Computed values

Task: estimate the r2SCAN+rVV10 result for Ba4Ta2O9(0001) on an AlSb(110) substrate.
Answer: interfacial work of separation 0.562 J/m², shortest interatomic distance across the interface 1.75 Å and interface dipole -2.12 eV

Task: estimate the r2SCAN+rVV10 result for SrTiO3(100) on an OsAl2(001) substrate.
Answer: interfacial work of separation 2.38 J/m², shortest interatomic distance across the interface 1.81 Å and interface dipole 0.35 eV

Task: estimate the r2SCAN+rVV10 result for Nb4AlC3(0001) on an AlGaAs2(100) [zincblende (110)] substrate (remark: this method failed a lab check: work of separation).
Answer: interfacial work of separation 2.84 J/m²

Q: What does r2SCAN+rVV10 give for Ag(111) deposited on La-terminated X1 oxyorthosilicate-type La2SiO5(010) (remark: this method failed a lab check: a work of adhesion's change between two substrates)?
A: The interfacial work of separation is 0.650 J/m², the metal–substrate work of adhesion W_a (not exceeding 2σ_metal) is 0.651 J/m² and the Young's contact angle is 118 deg.

Task: estimate the r2SCAN+rVV10 result for ZrRh3(100) on a BaZrO3(100) substrate (remark: this method failed a lab check: work of separation).
Answer: interfacial work of separation 1.74 J/m²

Q: What does r2SCAN+rVV10 give for Im-3m W(100) on R-3m AgScO2(01-12) (remark: this method failed a lab check: work of separation)?
A: The interfacial work of separation is 3.32 J/m².

Q: What does r2SCAN+rVV10 give for P63mc PbI2(0001) on F-43m GaAs(111)B?
A: The interfacial work of separation is 0.205 J/m², the shortest interatomic distance across the interface is 2.94 Å and the interface dipole is -0.810 eV.

Task: estimate the r2SCAN+rVV10 result for ZnAl2O4(110) on a SnO2(100) substrate.
Answer: interfacial work of separation 2.06 J/m², shortest interatomic distance across the interface 1.78 Å and interface dipole 0.05 eV

Q: What does r2SCAN+rVV10 give for NaCl(100) on an AlInP2(112) [zincblende (110)] substrate, lattice match 3?
A: The interfacial work of separation is 0.370 J/m², the shortest interatomic distance across the interface is 2.36 Å and the interface dipole is -1.85 eV.

Task: estimate the r2SCAN+rVV10 result for LaRu2(111) on a Mg(0001) substrate.
Answer: interfacial work of separation 1.50 J/m², shortest interatomic distance across the interface 2.93 Å and work function difference (film minus the substrate) -1.04 eV

Q: What does r2SCAN+rVV10 give for Pt(001) deposited on shcherbinaite-type V2O5(001) (remark: this method failed a lab check: a work of adhesion's change between two substrates)?
A: The interfacial work of separation is 0.70 J/m², the metal–substrate work of adhesion W_a (not exceeding 2σ_metal) is 0.70 J/m² and the Young's contact angle is 136 deg.

Task: estimate the r2SCAN+rVV10 result for MgGeAs2(001) on a monoclinic Ga2O3(100) substrate.
Answer: interfacial work of separation 0.83 J/m², shortest interatomic distance across the interface 2.03 Å and interface dipole -0.32 eV

Q: What does r2SCAN+rVV10 give for P63cm GdInO3(11-20) on P-4m2 Ga2AsP(100) [zincblende (110)]?
A: The interfacial work of separation is 1.00 J/m², the shortest interatomic distance across the interface is 1.90 Å and the interface dipole is -0.99 eV.

Q: What does r2SCAN+rVV10 give for SrZnO2(100) on a MoSe2(0001) substrate, lattice match 2?
A: The interfacial work of separation is 0.370 J/m², the shortest interatomic distance across the interface is 2.63 Å and the interface dipole is -0.114 eV.

Q: What does r2SCAN+rVV10 give for Ir(111) on ZrO2(101) (tetragonal zirconia structure) (remark: this method failed a lab check: a work of adhesion's change between two substrates)?
A: The interfacial work of separation is 1.47 J/m², the metal–substrate work of adhesion W_a (not exceeding 2σ_metal) is 1.47 J/m² and the Young's contact angle is 120 deg.

Task: estimate the r2SCAN+rVV10 result for Pd(001) deposited on orthorhombic perovskite-type LaScO3(001) (remark: this method failed a lab check: a work of adhesion's change between two substrates).
Answer: interfacial work of separation 1.61 J/m², metal–substrate work of adhesion W_a (not exceeding 2σ_metal) 1.61 J/m² and Young's contact angle 104 deg

Q: What does r2SCAN+rVV10 give for cubic ZnS(100) on a SrMoO4(001) substrate?
A: The interfacial work of separation is 0.822 J/m², the shortest interatomic distance across the interface is 2.16 Å and the interface dipole is 1.02 eV.

Task: estimate the r2SCAN+rVV10 result for Au(111) on a Pt3Si(10-1) substrate.
Answer: interfacial work of separation 2.40 J/m², shortest interatomic distance across the interface 2.33 Å and work function difference (film minus the substrate) 0.07 eV

Task: estimate the r2SCAN+rVV10 result for hexagonal GaN(11-20) on a GdTaO4(001) substrate.
Answer: interfacial work of separation 2.48 J/m², shortest interatomic distance across the interface 1.87 Å and interface dipole -0.457 eV

Q: What does r2SCAN+rVV10 give for BaMoO3(100) on a LiO(10-12) substrate (remark: this method failed a lab check: work of separation)?
A: The interfacial work of separation is 3.52 J/m².

Q: What does r2SCAN+rVV10 give for two-layer AgInP2Se6 (remark: this method failed a lab check: work of separation)?
A: The work of adhesion is 0.265 J/m².

Q: What does r2SCAN+rVV10 give for Se(10-10) on a NaF(100) substrate?
A: The interfacial work of separation is 0.225 J/m², the shortest interatomic distance across the interface is 2.96 Å and the interface dipole is 0.404 eV.

Task: estimate the r2SCAN+rVV10 result for Na(110) on a CaMg2Sb2(0001) substrate (remark: this method failed a lab check: work of separation).
Answer: interfacial work of separation 0.523 J/m²

Task: estimate the r2SCAN+rVV10 result for Pm-3m SrHg(100) on P63/m Nb3Te4(10-10).
Answer: interfacial work of separation 1.21 J/m², shortest interatomic distance across the interface 3.13 Å and work function difference (film minus the substrate) -1.85 eV